{"formula": "hcp Sc", "sg": "#194", "xc": "PW91", "unit cell volume [Å³]": 48.81, "number of atoms in the cell": 2}
{"formula": "KCo2Ge2", "sg": "I4/mmm", "xc": "r2SCAN", "unit cell volume [Å³]": 193.7, "number of atoms in the cell": 10, "volume per atom [Å³]": 19.37}
{"formula": "Sr5P2O2", "sg": "P4/nmm", "xc": "r2SCAN", "unit cell volume (18 atoms) [Å³]": 447.1, "volume per atom [Å³]": 24.84}
{"formula": "TaNbO4", "sg": "Cmmm", "xc": "SevenNet-0 (machine-learned potential)", "unit cell volume [Å³]": 145.7, "number of atoms in the cell": 12}
{"formula": "Co₄Ga₃Sn", "sg": "#229", "xc": "r²SCAN+rVV10", "unit cell volume (16 atoms) [Å³]": 198.7}
{"formula": "Li₂ZnGeS₂Se₂", "sg": "#42", "xc": "LDA", "unit cell volume (32 atoms) [Å³]": 656.8}
{"formula": "α-Sn", "sg": "Fd-3m", "xc": "LDA", "unit cell volume (8 atoms) [Å³]": 270.3}
{"formula": "Pb₂ZnTe₃", "sg": "#164", "xc": "LDA", "unit cell volume (6 atoms) [Å³]": 170.5}
{"formula": "ThNi3Ir2", "sg": "Cmmm", "xc": "r2SCAN", "unit cell volume [Å³]": 182.2, "number of formula units Z": 2}
{"formula": "LiSrSb", "sg": "#129", "xc": "r²SCAN+SOC", "unit cell volume (Z = 2) [Å³]": 167.2}
{"formula": "Rh5Al3", "sg": "Cmmm", "xc": "PBEsol", "unit cell volume (Z = 2) [Å³]": 214.5}
{"formula": "HfTaOs₄Al₂", "sg": "#123", "xc": "r2SCAN", "unit cell volume [Å³]": 121.0, "number of atoms in the cell": 8}
{"formula": "Ba₂MgMnO₆", "sg": "#225", "xc": "r2SCAN", "unit cell volume (Z = 4) [Å³]": 504.0}
{"formula": "ilmenite NiTiO₃", "sg": "#148", "xc": "PBEsol", "unit cell volume (hexagonal axes) [Å³]": 294.0, "number of atoms in the cell": 30}
{"formula": "GeTiSe₄", "sg": "#65", "xc": "BLYP", "unit cell volume (Z = 2) [Å³]": 309.3, "volume per atom [Å³]": 25.77}
{"formula": "CaPtAs", "sg": "#109", "xc": "r2SCAN", "unit cell volume (Z = 4) [Å³]": 255.2}